Within DFT (r2SCAN), Ca6S8Zr in #225 is found to have a vibrational entropy (50 K) of 24 J/(mol K), a vibrational entropy (100 K) of 110 J/(mol K), a vibrational entropy (200 K) of 288 J/(mol K), a vibrational entropy (298 K) of 420 J/(mol K), a vibrational entropy (600 K) of 669 J/(mol K) and a vibrational entropy (1000 K) of 858 J/(mol K). Ni9Ti2Zr in #166 was studied in DFT (r2SCAN), where its vibrational entropy (50 K) equals 13 J/(mol K), its vibrational entropy (100 K) equals 79 J/(mol K), its vibrational entropy (200 K) equals 223 J/(mol K), its vibrational entropy (298 K) equals 328 J/(mol K), its vibrational entropy (600 K) equals 528 J/(mol K) and its vibrational entropy (1000 K) equals 679 J/(mol K). B6Ba7O18Pt in #148 was studied in DFT (r2SCAN), where its vibrational entropy (50 K) equals 77 J/(mol K), its vibrational entropy (100 K) equals 224 J/(mol K), its vibrational entropy (200 K) equals 483 J/(mol K), its vibrational entropy (298 K) equals 685 J/(mol K), its vibrational entropy (600 K) equals 1123 J/(mol K) and its vibrational entropy (1000 K) equals 1498 J/(mol K). Within DFT (r2SCAN), natrotantite (Na2O11Ta4) is found to have a vibrational entropy (50 K) of 29 J/(mol K), a vibrational entropy (100 K) of 99 J/(mol K), a vibrational entropy (200 K) of 241 J/(mol K), a vibrational entropy (298 K) of 359 J/(mol K), a vibrational entropy (600 K) of 612 J/(mol K) and a vibrational entropy (1000 K) of 818 J/(mol K).